r²SCAN gives CsFeSiO4 (space group F-43m) a magnetic moment per formula unit of 0.00 μB.

r²SCAN predicts that MgGaF6 (space group Fm-3m) has a magnetic moment per formula unit of 1.00 μB.

r2SCANh predicts that Hg2ZnSe3 (space group #9) has a magnetic moment per formula unit of 0.00 μB.

LDA+U predicts that SrMn2F6 (space group #162) has a magnetic moment per formula unit of 10.00 μB.

r²SCAN gives TaN (space group P-62m) a magnetic moment per formula unit of 0.00 μB.

r²SCAN predicts that NiIr3 (space group #139) has a magnetic moment per formula unit of 1.26 μB.

r²SCAN gives Dy3Al4 (space group #115) (remark: 4f moments left out) a magnetic moment per formula unit of 0.00 μB.

r²SCAN predicts that Ge2N (space group #14) has a magnetic moment per formula unit of 0.00 μB.

LDA gives YNi4As2 (space group #136) a magnetic moment per formula unit of 0.00 μB.

PBE predicts that Li3Zn2Sn4 (space group #194) has a magnetic moment per formula unit of 0.00 μB.

r2SCAN+rVV10 gives Te4O9 (space group #148) a magnetic moment per formula unit of 0.00 μB.

r2SCAN+rVV10 predicts that KCaCl3 (space group R-3) has a magnetic moment per formula unit of 0.00 μB.

r²SCAN predicts that Sc5AuIn4 (space group #123) has a magnetic moment per formula unit of 0.00 μB.

r2SCAN+rVV10 gives Ag2Se3 (space group Fdd2) a magnetic moment per formula unit of 0.00 μB.

r²SCAN predicts that FeCo2Cu (space group #129) has a magnetic moment per formula unit of 6.4 μB.

r2SCAN+rVV10 gives Rb2BiSbTe4 (space group P2/m) a magnetic moment per formula unit of 0.00 μB.

r2SCAN+U predicts that Fe4O(PO4)2 (space group #14) has a magnetic moment per formula unit of 8.00 μB.

HSE06 predicts that LaAuO3 (space group C2/m) has a magnetic moment per formula unit of 0.00 μB.

r²SCAN gives florenskyite (TiFeP) a magnetic moment per formula unit of 0.00 μB.

PBEsol predicts that IrCo3 (space group #187) has a magnetic moment per formula unit of 4.98 μB.

r²SCAN predicts that CoMnFeCrN4 (space group Pmma) has a magnetic moment per formula unit of 6.35 μB.

PBEsol gives Hf2Nb2In (space group #129) a magnetic moment per formula unit of 0.00 μB.

r²SCAN predicts that MnFeAl2 (space group I4/mmm) has a magnetic moment per formula unit of 0.00 μB.

r²SCAN predicts that BaCu2ZrS4 (space group #7) has a magnetic moment per formula unit of 0.00 μB.